Computed values

Task: estimate the optPBE-vdW result for Sc2Ti4C3 (C2/m).
Answer: cell volume (18 atoms) 263.1 Å³ and volume per atom 14.61 Å³

Task: estimate the TM result for PtSe (R3m).
Answer: unit cell volume (hexagonal axes) 339.6 Å³ and number of atoms in the cell 18

Q: What does DFT (LDA) give for Au2InZn3 (P-4m2)?
A: The unit cell volume (Z = 1) is 112.4 Å³ and the volume per atom is 18.73 Å³.

Task: estimate the DFT (PBEsol) result for ScZn3 (Fm-3m).
Answer: unit cell volume 245.2 Å³, number of atoms in the cell 16 and volume per atom 15.32 Å³

Task: estimate the r²SCAN+rVV10 result for Sr2CaSb2 (Ibam).
Answer: unit cell volume 754.0 Å³ and number of atoms in the cell 20

Task: estimate the DFT (PBEsol) result for Gd9ZnGa2 (Cmmm).
Answer: volume of the conventional unit cell (24 atoms) 641.8 Å³

Task: estimate the DFT (r2SCAN) result for simple cubic Sn.
Answer: unit cell volume 28.56 Å³, number of atoms in the cell 1 and volume per atom 28.56 Å³

Task: estimate the DFT (PBEsol) result for HgPbS2 (P-4m2).
Answer: unit cell volume 119.2 Å³ and number of formula units Z 1